DFT results

KTl2InBr6 (space group R-3, no. 148) by r2SCAN + SOC -> spin splitting ΔEVB 0.00 meV, k-linear spin-splitting coefficient of the valence band 0.00 eV Å, conduction band spin-splitting energy 0.00 meV, spin-splitting parameter α of the conduction band 0.00 eV Å
ZrW2O8 (space group P-3m1, no. 164) by MACE-MPA-0+D3(BJ) (machine-learned potential) -> second-order elastic constant C11 80.04 GPa, second-order elastic constant C12 57.27 GPa, second-order elastic constant C13 20.86 GPa, second-order elastic constant C33 30.60 GPa, second-order elastic constant C44 1.29 GPa
C13H11ClCuN3 (space group Cmc2_1, no. 36), Se_Cl by r2SCAN+rVV10 with HSE06 band edges (remark: further charges may be stable) -> (0/−) thermodynamic transition level above the valence band edge 1.76 eV, (0/−) thermodynamic transition level below the conduction band edge 0.71 eV
CsYbCl3 (space group Pm-3m, no. 221) by r2SCAN+rVV10 -> me* 0.38 mₑ
HfZrO4 (space group Pc), Si on Hf's site next to interstitial O, an ordered alloy by HSE06 (remark: some electrons of Si_Hf–O_i(-4) may be the host's own; Si_Hf–O_i(-4) may not be converged; some electrons of Si_Hf(-2) may be the host's own) -> pairing energy (Si_Hf^{2-} + O_i^{2-} -> (Si_Hf–O_i)^{4-}, isolated defects minus complex) 0.30 eV
In5SnBiSb2Te (space group P1, no. 1) by r2SCAN -> ρ 5.803 g cm⁻³, average nearest-neighbor distance ⟨dNN⟩ 2.834 angstrom, lattice constant a 6.632 angstrom, lattice constant b 8.114 angstrom, length of lattice vector c 8.123 angstrom, mean bond length at the Sb site for 4-fold coordination 2.847 angstrom
Mg6LaSc (space group P4/mmm), neutral Sc-on-La antisite, 32-atom cell, from the pure elements by optB86b-vdW (remark: doubtful: it includes the strain energy of another functional's geometry) -> defect formation energy 0.47 eV
SrMg2IrZn (space group P4/mmm, no. 123) by r2SCAN -> Ir–Zn nearest-neighbor distance 2.47 angstrom, Mg–Ir nearest-neighbor distance 2.49 angstrom, Sr–Mg nearest-neighbor distance 3.50 angstrom
ordered Rb0.5K1.5NaAs (space group P3m1, no. 156), uniaxial strain ε = -3% along [11-20] by PET-OMat-S (machine-learned potential) (remark: without LO-TO splitting) -> highest-frequency Γ mode without LO–TO splitting 170 1/cm
KEuPSe4 (space group Pnma, no. 62) by r2SCAN+rVV10 shifted to the HSE06 gap -> computed onset energy in excess of the band gap Eg 0.08 eV, photon energy hν at the 10 per micron onset of direct absorption 1.82 eV, α_direct at λ = 589 nm 17 per μm, ideal PCE at 0.5 μm absorber thickness (direct transitions only) 26.0 %
La2ScGe2 (space group P4/mbm, no. 127) by r2SCAN -> average volume per atom 26.2 Å3/atom
Mg2SnS3O (space group Cm) by r2SCAN+D3(BJ) -> average volume per atom 21.0 Å3/atom
MoF3 (space group P6_322, no. 182) by r2SCAN+U -> largest atomic magnetic moment 1.75 Bohr magnetons, net magnetization 0.00 T, energy change from FM to the most stable non-FM ordering -16 meV per magnetic atom; vs measured: MoF3 (distorted ReO3 type, R-3c): ordered moment 3 μB (for Mo)
HfNi2Zn (space group P63/mmc) by r2SCAN -> real part of the dielectric constant at a wavelength of 633 nm -4.7, dielectric loss factor ε″ at 633 nm wavelength 16
Zr4Au (space group I4/mmm) by PBEsol -> minimum optical phonon frequency ω_min at the Γ point (imaginary modes negative) 68.36 1/cm, phonon-limited basal-plane resistivity at 300 K 53.78 μΩ·cm, phonon-limited resistivity along the c axis at 300 K 69.96 μΩ·cm, electron-phonon coupling constant λ 0.649, electronic mean free path ℓ at 300 K 3.379 nm
amorphous ZrAlO (atomic ratio Zr:Al:O = 18.2:18.2:63.6), Nb_Al, site-averaged by HSE06 (remark: this method failed its lab check; a learned potential made the glass) -> (+/−) thermodynamic transition level above the valence band edge 4.31 eV, (+/−) thermodynamic transition level below the conduction band edge 0.96 eV
Li5Ca9(BO3)7F2 (space group P1, no. 1) by r2SCAN -> elastic constant C11 131 GPa, elastic constant C12 62.4 GPa, elastic constant C13 61.6 GPa, elastic constant C22 168 GPa, elastic constant C23 56.2 GPa, elastic constant C33 154 GPa
Gd10C4Cl17 (space group P-1, no. 2) by r2SCAN+rVV10 -> formation energy relative to the convex hull 0.0 meV/atom, E_coh 5.28 eV per atom, ρ 4.73 g cm⁻³
cubic LaSb(100) on a cubic CdF2(111) substrate by r2SCAN+rVV10 (remark: this method failed a lab check: work of separation) -> work of separation per unit area 0.971 J/m²
C4H7Cl3O (space group P21/c) by r2SCAN+rVV10 shifted to the HSE06 gap -> long-wavelength index of refraction 1.61, high-frequency dielectric constant 2.58, refractive index at 589 nm 1.62, long-wavelength birefringence 0.162, double refraction for 589 nm light 0.172, Vd 57
YbZnPb (space group P6_3mc, no. 186), n-type carriers by r2SCAN + SOC (remark: The undoped crystal's own electrons and holes change the coefficient by 10 μV/K or more up to 10²¹ per cm³ at 300 K, up to 10²¹ at 600 K and up to 10²¹ at 900 K, and the second set's often at heavier doping and lower temperature too. Those values hang on the overlap, and on giving electrons and holes the same relaxation time. r2SCAN can close a real gap) -> Seebeck coefficient at 900 K and a carrier concentration of 1e+18 cm⁻³ -69 μV K⁻¹, Seebeck coefficient at 900 K and a carrier concentration of 1e+19 cm⁻³ -69 μV K⁻¹, Seebeck coefficient at 900 K and a carrier concentration of 1e+20 cm⁻³ -69 μV K⁻¹, Seebeck coefficient at 900 K and a carrier concentration of 1e+21 cm⁻³ -63 μV K⁻¹
MoTe2 (space group P63/mmc) by HSE06+D3 -> static dielectric constant 17.8; vs measured: static permittivity 22.3 (2H, in the basal plane, infrared reflectivity)
Sc5PtGa4 (space group P4/mmm, no. 123) by r2SCAN -> average volume per atom 18.4 Å3/atom
SnV2Cl6 (space group C2/m, no. 12), 119Sn Mössbauer spectrum by r2SCAN+rVV10 -> Sn isomer shift relative to CaSnO3 or SnO2 4.37 mm/s, ΔEQ(Sn) -0.49 mm/s, Sn-site Vzz 5.34 ×10²¹ V/m², Sn quadrupolar asymmetry parameter ηQ 0.81